Co2B in I4/mcm, No. 140 (+0.8% biaxial strain in the (001) plane) was studied in PBEsol+DMFT, where its electronic heat capacity coefficient γ equals 34.38 mJ/(mol K²). In the lab, unstrained Co2B (I4/mcm) shows a Sommerfeld coefficient of 13.401 mJ/(mol K²). Within PBEsol+DMFT, ZrVGe in I4/mmm, No. 139 is found to have an electronic heat capacity coefficient γ of 5.064 mJ/(mol K²). Within PBEsol+DMFT, TaMoW2 in Fm-3m, No. 225 is found to have an electronic heat capacity coefficient γ of 4.400 mJ/(mol K²). The (010) surface of IrRhAl4 in C2/m (5.4 Å film) was studied in PBEsol+DMFT, where its electronic heat capacity coefficient γ equals 9.324 mJ/(mol K²). Within PBEsol+DMFT, TiPtIn in P63/mmc is found to have an electronic heat capacity coefficient γ of 5.982 mJ/(mol K²). Within PBEsol+DMFT, HfVGa in Imma, No. 74 is found to have an electronic heat capacity coefficient γ of 8.400 mJ/(mol K²). Within PBEsol+DMFT, TiNiAl6 in C2/m (C2/m order with 83% unlike pairs) is found to have an electronic heat capacity coefficient γ of 10.448 mJ/(mol K²). Pd2Fe7 in P-31m, No. 162 (on the lattice of Co2Fe7) was studied in PBEsol+DMFT, where its electronic heat capacity coefficient γ equals 62.118 mJ/(mol K²). A (100) slab of ZrVSb in I4/mmm, No. 139 (8.0 Å film) was studied in PBEsol+DMFT, where its electronic heat capacity coefficient γ equals 5.619 mJ/(mol K²). Within PBEsol+DMFT, VCo4Ga3 in Cmmm, No. 65 (Cmmm order with 33% unlike pairs) is found to have an electronic heat capacity coefficient γ of 38.616 mJ/(mol K²). HfZrMoS6 in P-31m was studied in PBEsol+DMFT, where its electronic heat capacity coefficient γ equals 12.087 mJ/(mol K²). Ti3Cu4 in I4/mmm (-2.4% uniaxial strain along [001]) was studied in PBEsol+DMFT, where its electronic heat capacity coefficient γ equals 14.994 mJ/(mol K²). Within PBEsol+DMFT, Mg2Sc2Mn in I4/mmm is found to have an electronic heat capacity coefficient γ of 19.660 mJ/(mol K²). Within PBEsol+DMFT, Hf2Ti2N in Cmmm is found to have an electronic heat capacity coefficient γ of 8.490 mJ/(mol K²). Ti2VPtN in P4/mmm (-0.5% biaxial strain in the (110) plane) was studied in PBEsol+DMFT, where its electronic heat capacity coefficient γ equals 10.850 mJ/(mol K²). Ti2Co3Ni2Al3 in P4mm was studied in PBEsol+DMFT, where its electronic heat capacity coefficient γ equals 27.43 mJ/(mol K²).